Simulation summary

With r2SCAN+rVV10, we obtain for Np<sub>3</sub>AgRb<sub>2</sub>S<sub>8</sub> (P1) an E<sub>hull</sub> of 113 meV/atom, a cohesive energy per atom of 4.64 eV/atom and a calculated density of 4.90 g/cm³.

With r2SCAN+U, we obtain for Ce<sub>2</sub>Ge<sub>3</sub>O<sub>9</sub> (P-1) an E<sub>hull</sub> of 0.0 meV/atom and a calculated density of 6.16 g/cm³.

Calculations on GaIr<sub>2</sub>Ta<sub>2</sub>Sb (I-42d) with r²SCAN yield an E<sub>hull</sub> of 0.0 meV/atom, a cohesive energy per atom of 6.58 eV/atom, a calculated density of 13.73 g/cm³ and a heat of formation with spin-orbit effects included of -0.656 eV/atom.

With r²SCAN, we obtain for CsNaS<sub>2</sub>H<sub>2</sub> (I4/m) an E<sub>hull</sub> of 13 meV/atom, a cohesive energy per atom of 2.92 eV/atom and a calculated density of 2.62 g/cm³.

With r2SCAN+U, we obtain for NiMnSe<sub>2</sub>O<sub>8</sub> (P-3m1) an E<sub>hull</sub> of 136 meV/atom and a calculated density of 4.30 g/cm³.

With r²SCAN, we obtain for SnCuF<sub>6</sub> (C2/c) an E<sub>hull</sub> of 7 meV/atom, a cohesive energy per atom of 3.92 eV/atom, a calculated density of 4.81 g/cm³ and a heat of formation with spin-orbit effects included of -2.366 eV/atom.

Calculations on PaSr<sub>2</sub>Cs<sub>3</sub>Te<sub>6</sub> (C2/m) with r2SCAN+rVV10 yield an E<sub>hull</sub> of 0.0 meV/atom, a cohesive energy per atom of 3.88 eV/atom, a calculated density of 5.14 g/cm³ and a heat of formation with spin-orbit effects included of -1.543 eV/atom.

With r2SCAN+rVV10, we obtain for KBSe<sub>4</sub> (C2/c) an E<sub>hull</sub> of 48 meV/atom, a cohesive energy per atom of 3.51 eV/atom and a calculated density of 3.69 g/cm³.

With r2SCAN+U, we obtain for MnWMoO6 (Pc) an E<sub>hull</sub> of 68 meV/atom and a calculated density of 6.87 g/cm³.

Calculations on URbOBr<sub>4</sub> (C2/m) with r2SCAN+rVV10 yield an E<sub>hull</sub> of 0.0 meV/atom, a cohesive energy per atom of 4.31 eV/atom, a calculated density of 5.11 g/cm³ and a heat of formation with spin-orbit effects included of -2.099 eV/atom.

With r2SCAN+U, we obtain for Tutton salt Cs<sub>2</sub>Co(SO<sub>4</sub>)<sub>2</sub>·6H<sub>2</sub>O an E<sub>hull</sub> of 0.0 meV/atom and a calculated density of 2.87 g/cm³.

Calculations on Pm6IO12 (R-3) with r²SCAN yield an E<sub>hull</sub> of 0.0 meV/atom, a calculated density of 6.85 g/cm³ and a heat of formation with spin-orbit effects included of -3.024 eV/atom.

Calculations on perovskite HfSrS<sub>3</sub> (Pnma) with r²SCAN yield an E<sub>hull</sub> of 7 meV/atom, a cohesive energy per atom of 5.49 eV/atom, a calculated density of 5.17 g/cm³ and a heat of formation with spin-orbit effects included of -2.089 eV/atom.

Calculations on Cs3Br2F (Cmcm) with r2SCAN+rVV10 yield an E<sub>hull</sub> of 49 meV/atom, a cohesive energy per atom of 3.33 eV/atom and a calculated density of 4.12 g/cm³.

With r2SCAN+rVV10, we obtain for BiLiP<sub>2</sub>Se<sub>6</sub> (R-3) an E<sub>hull</sub> of 0.0 meV/atom, a cohesive energy per atom of 3.20 eV/atom, a calculated density of 4.93 g/cm³ and a heat of formation with spin-orbit effects included of -0.427 eV/atom.

With r²SCAN, we obtain for KOH·H2O (P21/c) an E<sub>hull</sub> of 0.0 meV/atom, a cohesive energy per atom of 3.56 eV/atom and a calculated density of 2.00 g/cm³.

Calculations on Pu<sub>2</sub>BaF<sub>8</sub> (P-1) with r²SCAN yield an E<sub>hull</sub> of 29 meV/atom, a cohesive energy per atom of 5.58 eV/atom, a calculated density of 7.60 g/cm³ and a heat of formation with spin-orbit effects included of -4.131 eV/atom.

With r2SCAN+rVV10, we obtain for ZnInCl3 (Cc) an E<sub>hull</sub> of 15 meV/atom, a cohesive energy per atom of 2.90 eV/atom and a calculated density of 3.45 g/cm³.

Calculations on Tl<sub>3</sub>RbF<sub>6</sub> (P2<sub>1</sub>/c) with r²SCAN yield an E<sub>hull</sub> of 8 meV/atom, a cohesive energy per atom of 3.43 eV/atom, a calculated density of 6.58 g/cm³ and a heat of formation with spin-orbit effects included of -2.148 eV/atom.

With r2SCAN+U, we obtain for CrMnLa<sub>2</sub>O<sub>6</sub> (P-1) an E<sub>hull</sub> of 20 meV/atom and a calculated density of 6.64 g/cm³.

With r2SCAN+U, we obtain for NbNiLaBaO<sub>6</sub> (P1) an E<sub>hull</sub> of 30 meV/atom and a calculated density of 6.67 g/cm³.

With r2SCAN+U+rVV10, we obtain for Mn<sub>2</sub>SrCs<sub>3</sub>Cl<sub>9</sub> (P-3m1) an E<sub>hull</sub> of 13 meV/atom and a calculated density of 3.49 g/cm³.

With r²SCAN, we obtain for MgCaBa<sub>2</sub> (P4/mmm) an E<sub>hull</sub> of 36 meV/atom, a cohesive energy per atom of 1.98 eV/atom and a calculated density of 2.91 g/cm³.

Calculations on VYRbCl<sub>6</sub> (P-31c) with r2SCAN+U+rVV10 yield an E<sub>hull</sub> of 37 meV/atom and a calculated density of 2.65 g/cm³.